First-principles data

monoclinic Br₈KOsTl₂ in P2/m
functional: HSE06 hybrid DFT
calculated least direct gap: 0.35 eV

rhombohedral Br₂Lu₂Pb in R3̄m
functional: HSE06 hybrid DFT
calculated least direct gap: 1.07 eV
calculated band gap with spin-orbit coupling: 0.00 eV

LaPrI6 in Amm2
functional: HSE06 hybrid DFT
remark: 4f levels left out
calculated least direct gap: 2.80 eV
calculated band gap with spin-orbit coupling: 2.35 eV
calculated least direct gap with spin-orbit coupling: 2.62 eV

Sr2CoUO6 in P21/c
functional: HSE06 hybrid DFT
calculated least direct gap: 3.02 eV
calculated band gap with spin-orbit coupling: 2.77 eV

CaMgNiH4 in P213
functional: HSE06 hybrid DFT
calculated least direct gap: 2.99 eV
calculated band gap with spin-orbit coupling: 2.85 eV

orthorhombic B₂Ni₅O₁₀Zr in Pmc2₁
functional: HSE06 hybrid DFT
calculated least direct gap: 2.97 eV

cubic AgBr₄Na₃ in Pm3̄m
functional: HSE06 hybrid DFT
calculated least direct gap: 4.08 eV
calculated band gap with spin-orbit coupling: 2.66 eV

orthorhombic Ba₂CuO₃ in Immm
functional: r2SCAN meta-GGA
calculated least direct gap: 1.02 eV

triclinic AuBr₆Cs in P1̄
functional: HSE06 hybrid DFT
calculated least direct gap: 2.28 eV
calculated band gap with spin-orbit coupling: 2.05 eV
calculated least direct gap with spin-orbit coupling: 2.24 eV

rhombohedral MgO₃Zr in R3c
functional: GW (G0W0 from r²SCAN)
calculated least direct gap: 7.23 eV
quasiparticle weight at valence top: 0.78
quasiparticle weight at conduction bottom: 0.81
calculated band gap with spin-orbit coupling: 7.20 eV
calculated least direct gap with spin-orbit coupling: 7.20 eV

monoclinic BiCl in C2/m
functional: HSE06 hybrid DFT
calculated least direct gap: 1.09 eV
calculated band gap with spin-orbit coupling: 0.07 eV
calculated least direct gap with spin-orbit coupling: 0.08 eV

tetragonal CaF₄Sn in P4/mmm
functional: r2SCAN meta-GGA
calculated least direct gap: 4.15 eV
calculated band gap with spin-orbit coupling: 3.71 eV

orthorhombic SSeSn₂ in Pmn2₁
functional: HSE06 hybrid DFT
calculated least direct gap: 1.40 eV

Na2AgPaSe4 in P2/m
functional: HSE06 hybrid DFT
calculated least direct gap: 1.39 eV
calculated band gap with spin-orbit coupling: 1.23 eV
calculated least direct gap with spin-orbit coupling: 1.23 eV

monoclinic NiC₄O₄·4H₂O in C2/c
functional: HSE06 hybrid DFT
calculated least direct gap: 3.48 eV

monoclinic BaCaCoN₂ in C2/m
functional: HSE06 hybrid DFT
calculated least direct gap: 1.62 eV

BaSrMnTe3 in Pnma
functional: HSE06 hybrid DFT
calculated least direct gap: 2.11 eV
calculated band gap with spin-orbit coupling: 1.97 eV

orthorhombic Hf₂K₂O₅ in Pnna
functional: HSE06 hybrid DFT
calculated least direct gap: 6.15 eV
calculated band gap with spin-orbit coupling: 6.11 eV
calculated least direct gap with spin-orbit coupling: 6.14 eV

monoclinic Cl₆Cs₃Tl in P2₁/c
functional: HSE06 hybrid DFT
calculated least direct gap: 4.06 eV
calculated band gap with spin-orbit coupling: 3.89 eV
calculated least direct gap with spin-orbit coupling: 4.07 eV

BiAlTeO6 in P312
functional: r2SCAN meta-GGA
calculated least direct gap: 3.25 eV
calculated band gap with spin-orbit coupling: 2.51 eV

trigonal CsCu₃S₂ in P3̄m1
functional: r²SCAN+rVV10
calculated least direct gap: 1.89 eV

trigonal CeF₉Na₂Rb₃ in P3̄m1
functional: HSE06 hybrid DFT
calculated least direct gap: 3.26 eV
calculated band gap with spin-orbit coupling: 3.18 eV

cubic O₇PuV₂ in Pa3̄
functional: HSE06 hybrid DFT
calculated least direct gap: 3.05 eV

monoclinic As₂HfO₇ in P2₁/c
functional: HSE06 hybrid DFT
calculated least direct gap: 6.25 eV
calculated band gap with spin-orbit coupling: 6.25 eV
calculated least direct gap with spin-orbit coupling: 6.25 eV

monoclinic Cu₁₁Mg₄O₁₅ in Pm
functional: HSE06 hybrid DFT
calculated least direct gap: 3.35 eV

monoclinic CaLa₂O₆V in P2₁/c
functional: r²SCAN+U
calculated least direct gap: 1.21 eV

monoclinic C₂O₇S in C2
functional: HSE06 hybrid DFT
calculated least direct gap: 6.39 eV

monoclinic C₈H₆Cl₃NO in Pc
functional: HSE06 hybrid DFT
calculated least direct gap: 4.56 eV
calculated band gap with spin-orbit coupling: 4.30 eV

K2InCl3 in Pmmn
functional: r²SCAN+rVV10
calculated least direct gap: 3.31 eV

K3La2NdO6 in C2/m
functional: r2SCAN meta-GGA
remark: 4f levels left out
calculated least direct gap: 4.20 eV

trigonal As₂CoO₆ in P3̄1m
functional: HSE06 hybrid DFT
calculated least direct gap: 4.03 eV

triclinic BaNiS₃Sc in P1̄
functional: r2SCAN meta-GGA
calculated least direct gap: 0.61 eV